Calculated properties

When orthorhombic NiIr3Co4 [C222] is calculated with PBEsol+SOC (remark: another spin order may be lower), the magnetic moment is 6.11 μB per formula unit. When tetragonal HoCoC [P4_2/mmc] is calculated with DFT-r2SCAN (remark: other calculations of this phase find no net moment), the magnetic moment per formula unit is 4.70 μB. We ran DFT-r2SCAN on orthorhombic Ac5Si4 [Pnma] and found that its magnetic moment is 0.87 μB per formula unit. When Ba5Sb4 [Cmce] is calculated with r2SCAN+rVV10, the magnetic moment is 0.00 μB/formula unit. When tetragonal La2Mn2O3S2 [I4/mmm] is calculated with LAK, the magnetic moment is 0.00 μB/formula unit. When rhombohedral CaCN2 (calcium cyanamide) [R-3m] is calculated with r2SCANh, the magnetic moment is 0.00 μB/formula unit. When orthorhombic Fe3PdB2 [Fmm2] is calculated with DFT-PBEsol, the net magnetic moment is 6.29 μB/formula unit. We ran DFT-r2SCAN on tetragonal Cd2GeS4 [I-4] and found that its net magnetic moment is 0.00 μB/formula unit.